Simulation summary

LaYTa2O8 (P1); DFT (PBEsol); unit cell volume 144.8 Å³; number of formula units Z 1
zinc-blende BN; PET-OMAD-S+D3(BJ) (machine-learned potential); unit cell volume 46.32 Å³; number of atoms in the cell 8